Simulation summary

formula	space group	case	theory	remark	result
Ir₂Ag intermetallic	I4/mmm, tetragonal	-	DFT-PBEsol	-	volume 15.0 Å³ per atom
Ba₃Cr₂O₈ (barium chromate(V))	R-3m, rhombohedral	+1.5% biaxial strain in the (10-10) plane	DFT (LDA)	-	density of states within about 0.4 eV of the Fermi level 0.405 states/eV per atom; spin polarisation near the Fermi level 92.28 %; largest spin moment on one atom 0.839 μB; energy relative to the unstrained cell 3.148 meV/atom; mean in-plane stress, positive in tension 2.203 GPa
F1 Ni1 O2	C222₁, orthorhombic	at 300 K	r2SCAN+U	metallic, and in good metals electrons carry most of the heat; the lattice part leaves out scattering by electrons, so may be too high	lattice thermal conductivity (a) 1.1 W/(m K); lattice thermal conductivity (b) 3.2 W/(m K); lattice thermal conductivity (c) 2.3 W/(m K)
Hf2CrB2	P4/mbm	-	DFT (r2SCAN)	-	states at the Fermi level 0.40 per eV per atom
C12H17NS	P21	-	r2SCAN+rVV10	-	mean Bader basin volume (C) 9.6 Å³; mean Bader basin volume (H) 6.7 Å³; mean Bader basin volume (N) 13.2 Å³; mean Bader basin volume (S) 25.5 Å³
Ra3 S8 Sb2	P-3m1, trigonal	121Sb nuclear gamma resonance (NGR) spectrum	r2SCAN+rVV10	-	isomer shift against InSb (Sb) 2.94 mm/s; quadrupole coupling (Sb) 0.20 mm/s; field gradient Vzz (Sb) -0.45 ×10²¹ V/m²; field gradient's asymmetry (Sb) 0.00
In₃Li intermetallic	Pm-3m, cubic	-	PET-OMAD-S (machine-learned potential)	-	volume 22.4 Å³ per atom
Ba₆Rh₅O₁₅ (barium rhodium oxide)	R32, rhombohedral	-	hybrid DFT (HSE06)	-	calculated band gap 1.56 eV